Calculated properties

With PET-OMat-S (machine-learned potential), we obtain for Cu2 Se1 Sn1 Te3 Zn1 (Cm, #8) (remark: without LO-TO splitting) a highest zone-center phonon frequency of 192 cm⁻¹.

With r2SCAN+D3(BJ), we obtain for C7H13Cl2N (P212121) (at 1 GPa) (remark: without LO-TO splitting) a highest zone-center phonon frequency of 3148 cm⁻¹.